r²SCAN predicts that SrZrTeO6 in P-31c, No. 163 has a heat capacity per unit mass at constant volume and 298 K of 0.420 kJ/(kg K).

r2SCAN+rVV10 gives ordered MgTe0.5Se0.5 in R3m, No. 160 (absolute temperature 300 K) a κL along a in a single 100 nm grain of 7.0 W m-1 K-1, a b-axis κph within one 100 nm crystallite of 7.0 W m-1 K-1 and a c-axis lattice thermal conductivity of a single 100 nm grain of 4.7 W m-1 K-1.

r2SCAN+rVV10 gives Sr3In2P4 in C2/c, No. 15 a B/G of 1.76, a longitudinal sound velocity of 4.62 km s⁻¹, a S-wave velocity VS of 2.63 km s⁻¹, an average speed of sound of 2.92 km s⁻¹, a ΘD of 290 K and a lower limit of lattice thermal conductivity of 0.61 W m-1 K-1.

PET-MAD-S 1.6 (machine-learned potential) predicts that the (11-20) surface of beta-Nb2C in P-31m (5.4 Å film) has a surface energy γ of 3.16 J m-2.

r²SCAN gives SrMg2AuZn in I4mm an elastic modulus c11 of 60.9 GPa, an elastic modulus c12 of 37.3 GPa, an elastic modulus c13 of 39.4 GPa, an elastic modulus c33 of 77.2 GPa, an elastic modulus c44 of 25.7 GPa and an elastic modulus c66 of 26.1 GPa.

r2SCAN+rVV10 predicts that cubic NbN (100) on orthorhombic CaB2O4 (101) has a minimum interfacial distance of 1.61 angstrom and an interface dipole of -0.0758 eV.

r²SCAN predicts that Sr2SmCu2GaO7 in Ima2 has a heat of formation of -2.35 eV/atom.

r²SCAN predicts that Nb12RhSn3 in Pmmm has a magnetic moment per atom of 0.00 μ_B/atom.

r2SCAN+U gives RbNpF6 in R-3, No. 148 an atomic volume of 17.2 A^3/atom.

r2SCAN+rVV10 gives Sr3AlSb3 in Cmce, No. 64 an E above hull of 0.0 meV atom⁻¹, an atomisation energy per atom of 3.64 eV/atom, a density of 4.56 g/cm3 and a formation energy with SOC of -1.076 eV/atom. In experiments on it, the density is 4.68 g/cm³ (orthorhombic, directly measured density).

PET-OMat-S (machine-learned potential) predicts that HfTi5C6 in P-3m1, No. 164 has a heat of formation of -0.86 eV/atom.

r2SCAN+rVV10 gives Ba14Sn3As12 in R3 a B/G of 1.66, a longitudinal sound velocity of 3.46 km s⁻¹, a S-wave velocity VS of 2.00 km s⁻¹, an average speed of sound of 2.22 km s⁻¹, a ΘD of 205 K and a lower limit of lattice thermal conductivity of 0.40 W m-1 K-1.